Computed values

monoclinic Pt2CuAu (No. 12)
functional: r²SCAN
mean atomic volume: 15.0 Å³/atom